{"compound": "Hg₄Se₃S", "space_group": "Pm", "method": "r2SCAN+D3(BJ)", "volume of the conventional unit cell [Å³]": 214.3, "number of formula units Z": 1}
{"compound": "Sc₃CoAu₂", "space_group": "P4/mmm", "method": "DFT-HSE06", "volume of the conventional unit cell (6 atoms) [Å³]": 111.2, "volume per atom [Å³]": 18.54}
{"compound": "LiNa₂CuTe₂", "space_group": "P6̄m2", "method": "DFT-PBEsol", "volume of the conventional unit cell [Å³]": 142.4, "number of atoms in the cell": 6, "volume per atom [Å³]": 23.74}
{"compound": "Fe5Ga2Si", "space_group": "I4/mmm", "method": "DFT-r2SCAN", "volume of the conventional unit cell (Z = 2) [Å³]": 195.7}
{"compound": "Heusler TiZr₂Al", "method": "PET-OMat-S (machine-learned potential)", "remark": "not the ground state", "volume of the conventional unit cell (16 atoms) [Å³]": 318.6}
{"compound": "YRh₂Zn₃", "space_group": "Cmmm", "method": "DFT-r2SCAN", "volume of the conventional unit cell (12 atoms) [Å³]": 196.6}
{"compound": "ordered Cs₀.₅Rb₀.₅O", "space_group": "P6̄2m", "method": "r2SCAN+rVV10", "volume of the conventional unit cell (12 atoms) [Å³]": 265.7, "volume per atom [Å³]": 22.14}
{"compound": "ScAuGa", "space_group": "Pnma", "method": "DFT-r2SCAN", "volume of the conventional unit cell [Å³]": 219.5, "number of formula units Z": 4}
{"compound": "TiSi", "space_group": "F4̄3m", "method": "DFT (LDA)", "volume of the conventional unit cell [Å³]": 181.4, "number of atoms in the cell": 8}
{"compound": "LaPtIn₄Ga₂", "space_group": "P4/mmm", "method": "SevenNet-0 (machine-learned potential)", "volume of the conventional unit cell (Z = 1) [Å³]": 188.4, "volume per atom [Å³]": 23.55}
{"compound": "MgZn3Se2Te2", "space_group": "Pm", "method": "DFT-r2SCAN", "volume of the conventional unit cell (8 atoms) [Å³]": 212.5}
{"compound": "KMnVF₆", "space_group": "P312", "method": "DFT-r2SCAN", "volume of the conventional unit cell [Å³]": 143.7, "number of atoms in the cell": 9}
{"compound": "Ga₃BN₂P₂", "space_group": "P3m1", "method": "DFT-r2SCAN", "volume of the conventional unit cell [Å³]": 113.5, "number of formula units Z": 1}
{"compound": "SiSn", "space_group": "Fmmm", "method": "TM", "volume of the conventional unit cell [Å³]": 445.8, "number of formula units Z": 8}
{"compound": "Heusler NbRu₂Al", "method": "optB88-vdW", "volume of the conventional unit cell [Å³]": 238.9, "number of formula units Z": 4, "volume per atom [Å³]": 14.93}
{"compound": "ZrBeSi", "space_group": "P6₃/mmc", "method": "DFT-r2SCAN", "volume of the conventional unit cell (6 atoms) [Å³]": 87.18, "volume per atom [Å³]": 14.53}